{"compound": "Ti2TaW5", "space_group": "P4_2/mmc, No. 131", "method": "r2SCAN meta-GGA", "cell volume V (16 atoms) [Å³]": 257.9}
{"compound": "RhAsSe", "space_group": "Pca2_1, No. 29", "method": "r²SCAN+rVV10", "cell volume V (12 atoms) [Å³]": 210.6, "volume per atom [Å³]": 17.55}
{"compound": "Mn2Pt", "space_group": "Cmcm", "method": "r2SCAN meta-GGA", "cell volume V (12 atoms) [Å³]": 176.3}
{"compound": "ThP2O7", "space_group": "Cmcm", "method": "r2SCAN meta-GGA", "cell volume V (40 atoms) [Å³]": 722.4}